Calculated properties

BrClNa<sub>2</sub> [No. 123] | LAK | E<sub>mix</sub> (ref. NaBr and NaCl, both Fm-3m): 8.875 meV/atom | VRH Poisson's ratio: 0.232